Computed values

[r2SCAN+rVV10] V2B3 (010) (Cmcm)/CdSe (10-10) (P63mc) junction (remark: this method failed a lab check: work of separation): work of separation (WoS) = 1.63 J/m²
[r2SCAN+rVV10] Hf (0001) on Bi2O3 (010) (bismite type) (remark: the interface didn't stay intact; this method failed its lab check): interfacial cleavage energy = 3.27 J/m², Wad (capped at 2γ_metal) = 3.27 J/m², wetting angle = 59 °
[r2SCAN+rVV10] Sb2S3 (100) (Pnma)/IrP3 (110) (Im-3) junction: work of separation (WoS) = 1.07 J/m², shortest interatomic distance across the interface = 2.10 Å, interfacial dipole = 0.333 eV
[r2SCAN+rVV10] Sb (0001) on VB (101) (CrB type): interfacial cleavage energy = 1.53 J/m², wetting angle = 0 °, separation between the metal and substrate slabs = 1.73 Å
[r2SCAN+rVV10] NbAs2 (001) (C2/m)/MnPt (101) (P4/mmm) junction: work of separation (WoS) = 2.91 J/m², shortest interatomic distance across the interface = 2.54 Å, contact potential difference V_CPD = -1.00 eV
[r2SCAN+rVV10] P63/mmc VP(10-10) on Im-3m Na(110): work of separation (WoS) = 1.18 J/m², shortest interatomic distance across the interface = 2.71 Å, contact potential difference V_CPD = 2.00 eV
[r2SCAN+rVV10] LaS (100) (Fm-3m)/LiZn (100) (Fd-3m) junction: work of separation (WoS) = 1.27 J/m², shortest interatomic distance across the interface = 2.42 Å, contact potential difference V_CPD = -1.38 eV
[r2SCAN+rVV10] Pmmn RuB2(110) on R-3c AlF3(11-20) (remark: this method failed a lab check: work of separation): work of separation (WoS) = 0.469 J/m²